Compound  Symmetry  Theory  Elastic stiffness constant C11 [GPa]  Elastic stiffness constant C12 [GPa]  Elastic stiffness constant C13 [GPa]  Elastic stiffness constant C33 [GPa]  Elastic stiffness constant C44 [GPa]  Elastic stiffness constant C66 [GPa]
V2Pt9Ga  P4/mmm, #123  r²SCAN  354  200  196  347  106  123